{"compound": "cubic RhSr6Na2", "space_group": "Fm-3m, No. 225", "method": "r2SCAN", "field gradient Vzz (Na) [×10²¹ V/m²]": 0.00, "field gradient Vzz (Sr) [×10²¹ V/m²]": -3.76, "field gradient's asymmetry (Sr)": 0.00, "quadrupole coupling size (Sr) [MHz]": 27.7, "highest NQR line (Sr) [MHz]": 4.62, "field gradient Vzz (Rh) [×10²¹ V/m²]": 0.00}
{"compound": "A15 GaNb3", "space_group": "Pm-3n, No. 223", "method": "r2SCAN", "field gradient Vzz (Nb) [×10²¹ V/m²]": 11.8, "field gradient's asymmetry (Nb)": 0.00, "quadrupole coupling size (Nb) [MHz]": 91.5, "highest NQR line (Nb) [MHz]": 15.3, "field gradient Vzz (Ga) [×10²¹ V/m²]": 0.00}
{"compound": "tetragonal Al4Zn3Ba", "space_group": "P4/mmm, No. 123", "method": "r2SCAN", "field gradient Vzz (Ba) [×10²¹ V/m²]": 6.91, "field gradient's asymmetry (Ba)": 0.00, "quadrupole coupling size (Ba) [MHz]": 39.4, "highest NQR line (Ba) [MHz]": 19.7, "field gradient Vzz (Al) [×10²¹ V/m²]": -1.02, "field gradient's asymmetry (Al)": 0.04}
{"compound": "La2Ir2Zn", "space_group": "C2/c", "method": "r2SCAN", "field gradient Vzz (La) [×10²¹ V/m²]": 12.3, "field gradient's asymmetry (La)": 0.83, "quadrupole coupling size (La) [MHz]": 61.4, "highest NQR line (La) [MHz]": 12.2, "field gradient Vzz (Zn) [×10²¹ V/m²]": -8.41, "field gradient's asymmetry (Zn)": 0.33}
{"compound": "tetragonal VFr3OF5", "space_group": "I4mm, No. 107", "method": "r2SCAN+U", "field gradient Vzz (V) [×10²¹ V/m²]": 0.91, "field gradient's asymmetry (V)": 0.00, "quadrupole coupling size (V) [MHz]": 1.14, "highest NQR line (V) [MHz]": 0.244, "field gradient Vzz (O) [×10²¹ V/m²]": -2.50, "field gradient's asymmetry (O)": 0.00}
{"compound": "rhombohedral ZnFe8Hf3", "space_group": "R3m, No. 160", "method": "r2SCAN", "field gradient Vzz (Zn) [×10²¹ V/m²]": -0.23, "field gradient's asymmetry (Zn)": 0.00, "quadrupole coupling size (Zn) [MHz]": 0.667, "highest NQR line (Zn) [MHz]": 0.200}
{"compound": "tetragonal Ga2CuZr", "space_group": "P4/mmm, No. 123", "method": "r2SCAN", "field gradient Vzz (Zr) [×10²¹ V/m²]": 1.67, "field gradient's asymmetry (Zr)": 0.00, "quadrupole coupling size (Zr) [MHz]": 7.09, "highest NQR line (Zr) [MHz]": 2.13, "field gradient Vzz (Cu) [×10²¹ V/m²]": 2.52, "field gradient's asymmetry (Cu)": 0.00}
{"compound": "orthorhombic AlIn3Cl6", "space_group": "Cmc2_1, No. 36", "method": "r2SCAN+rVV10", "field gradient Vzz (Al) [×10²¹ V/m²]": 0.53, "field gradient's asymmetry (Al)": 0.98, "quadrupole coupling size (Al) [MHz]": 1.86, "highest NQR line (Al) [MHz]": 0.495}
{"compound": "Y2Ir3CuP4", "space_group": "P-4m2", "method": "r2SCAN", "field gradient Vzz (Y) [×10²¹ V/m²]": 1.43, "field gradient's asymmetry (Y)": 0.38, "field gradient Vzz (Cu) [×10²¹ V/m²]": 0.39, "field gradient's asymmetry (Cu)": 0.00, "quadrupole coupling size (Cu) [MHz]": 2.10, "highest NQR line (Cu) [MHz]": 1.05}
{"compound": "Sc5Ru4Pd", "space_group": "P4/mmm", "method": "r2SCAN", "field gradient Vzz (Pd) [×10²¹ V/m²]": -5.34, "field gradient's asymmetry (Pd)": 0.00, "quadrupole coupling size (Pd) [MHz]": 85.3, "highest NQR line (Pd) [MHz]": 25.6}
{"compound": "trigonal InPdRhLa", "space_group": "P-3m1, No. 164", "method": "r2SCAN", "field gradient Vzz (La) [×10²¹ V/m²]": -8.39, "field gradient's asymmetry (La)": 0.00, "quadrupole coupling size (La) [MHz]": 41.8, "highest NQR line (La) [MHz]": 8.96, "field gradient Vzz (Rh) [×10²¹ V/m²]": 4.32, "field gradient's asymmetry (Rh)": 0.00}
{"compound": "monoclinic CeK2S3", "space_group": "C2/m, No. 12", "method": "r2SCAN+rVV10", "field gradient Vzz (Ce) [×10²¹ V/m²]": 3.07, "field gradient's asymmetry (Ce)": 0.27}
{"compound": "monoclinic Zn3Ag2", "space_group": "C2/m, No. 12", "method": "r2SCAN", "field gradient Vzz (Ag) [×10²¹ V/m²]": 0.86, "field gradient's asymmetry (Ag)": 0.58}
{"compound": "trigonal Mn2TlRbBr8", "space_group": "P-3, No. 147", "method": "r2SCAN+U+rVV10", "field gradient Vzz (Rb) [×10²¹ V/m²]": 1.25, "field gradient's asymmetry (Rb)": 0.02, "quadrupole coupling size (Rb) [MHz]": 4.05, "highest NQR line (Rb) [MHz]": 2.02, "field gradient Vzz (Tl) [×10²¹ V/m²]": -2.34, "field gradient's asymmetry (Tl)": 0.05}
{"compound": "monoclinic BaFeAs2O8", "space_group": "C2/m, No. 12", "method": "r2SCAN+U", "field gradient Vzz (As) [×10²¹ V/m²]": -5.88, "field gradient's asymmetry (As)": 0.95, "quadrupole coupling size (As) [MHz]": 44.2, "highest NQR line (As) [MHz]": 25.2}
{"compound": "triclinic C10H18BF3NO3PS", "space_group": "P-1, No. 2", "method": "r2SCAN+rVV10", "field gradient Vzz (B) [×10²¹ V/m²]": 2.17, "field gradient's asymmetry (B)": 0.82, "quadrupole coupling size (B) [MHz]": 2.13, "highest NQR line (B) [MHz]": 1.18, "field gradient Vzz (P) [×10²¹ V/m²]": -3.99, "field gradient's asymmetry (P)": 0.11}